Simulation summary

[r2SCAN+U] Np(BF4)3 (P63/m): calculated minimum direct band gap = 3.10 eV, calculated energy gap including spin-orbit interaction = 2.90 eV
[r2SCAN+U+rVV10] Rb2FeSnCl6 (No. 71): calculated minimum direct band gap = 2.55 eV, calculated energy gap including spin-orbit interaction = 2.40 eV